{"formula": "FeNi", "sg": "R-3m, #166", "xc": "SevenNet-l3i5 (machine-learned potential)", "unit cell volume (hexagonal axes, 6 atoms) [Å³]": 67.54}
{"formula": "AsCsZn", "sg": "P4/nmm, #129", "xc": "DFT (LDA)", "unit cell volume [Å³]": 154.1, "number of atoms in the cell": 6}
{"formula": "FRbSe2Sn", "sg": "P21/m, #11", "xc": "WC", "unit cell volume (10 atoms) [Å³]": 263.9}
{"formula": "Ag2SnTe3", "sg": "Immm, #71", "xc": "r²SCAN+rVV10", "unit cell volume (12 atoms) [Å³]": 314.4}
{"formula": "ordered Ga0.6Al0.4Sb", "sg": "Imm2, #44", "xc": "DFT-PBEsol", "unit cell volume (20 atoms) [Å³]": 577.6}
{"formula": "Ga2Se5", "sg": "I4/m, #87", "xc": "AM05", "unit cell volume [Å³]": 348.0, "number of atoms in the cell": 14, "volume per atom [Å³]": 24.85}
{"formula": "Na2NdS4Sm", "sg": "P2/m, #10", "xc": "DFT (r2SCAN)", "unit cell volume [Å³]": 192.7, "number of atoms in the cell": 8}
{"formula": "CoSi3Zr2", "sg": "P63/mmc, #194", "xc": "vdW-DF3-opt1", "unit cell volume (Z = 2) [Å³]": 172.9}
{"formula": "Ag4SbSe5", "sg": "I4/m, #87", "xc": "DFT (r2SCAN)", "unit cell volume [Å³]": 434.6, "number of formula units Z": 2, "volume per atom [Å³]": 21.73}
{"formula": "A-type lutetium sesquioxide", "sg": "P-3m1, #164", "xc": "DFT (r2SCAN)", "unit cell volume (5 atoms) [Å³]": 63.95}
{"formula": "Pd2InHf", "sg": "P4/mmm", "xc": "MACE-MPA-0 (machine-learned potential)", "unit cell volume (4 atoms) [Å³]": 74.20}
{"formula": "GdNiPd3In", "sg": "R3m", "xc": "DFT-PBEsol", "unit cell volume (hexagonal axes) [Å³]": 301.5, "number of formula units Z": 3, "volume per atom [Å³]": 16.75}
{"formula": "tetragonal thallium monoselenide", "sg": "I4/mcm, #140", "xc": "vdW-DF3-opt2", "unit cell volume (16 atoms) [Å³]": 454.4, "volume per atom [Å³]": 28.40}
{"formula": "Ge3N2O3", "sg": "Cmc21, #36", "xc": "DFT-PBEsol", "unit cell volume [Å³]": 347.3, "number of formula units Z": 4}
{"formula": "B20 nickel monosilicide", "sg": "P213, #198", "xc": "DFT-PBE", "unit cell volume [Å³]": 92.27, "number of atoms in the cell": 8}
{"formula": "AgCl6Mo", "sg": "R-3, #148", "xc": "DFT (r2SCAN)", "unit cell volume (hexagonal axes, 24 atoms) [Å³]": 571.1, "volume per atom [Å³]": 23.79}
{"formula": "ZnGeN2", "sg": "P3m1", "xc": "r²SCAN+D3(BJ)", "unit cell volume [Å³]": 46.11, "number of atoms in the cell": 4, "volume per atom [Å³]": 11.53}
{"formula": "BiOY", "sg": "P4/nmm, #129", "xc": "r²SCAN+rVV10", "unit cell volume [Å³]": 127.9, "number of atoms in the cell": 6}
{"formula": "AgCo4Nb", "sg": "F-43m, #216", "xc": "PET-OMat-S (machine-learned potential)", "unit cell volume [Å³]": 307.1, "number of atoms in the cell": 24}
{"formula": "Ca6HfO8", "sg": "Fm-3m, #225", "xc": "DFT (r2SCAN)", "unit cell volume (60 atoms) [Å³]": 865.2}
{"formula": "NaBiTi2O6", "sg": "P4mm", "xc": "DFT (r2SCAN)", "unit cell volume (10 atoms) [Å³]": 126.4}
{"formula": "Al2Au2Mg2Sr", "sg": "R-3m, #166", "xc": "HISS", "unit cell volume (hexagonal axes) [Å³]": 473.1, "number of atoms in the cell": 21}
{"formula": "Al2As3B", "sg": "I-4m2, #119", "xc": "DFT-PBEsol", "unit cell volume (12 atoms) [Å³]": 235.8}
{"formula": "HfZnP", "sg": "Pm", "xc": "r²SCAN+rVV10", "unit cell volume [Å³]": 1306, "number of atoms in the cell": 78}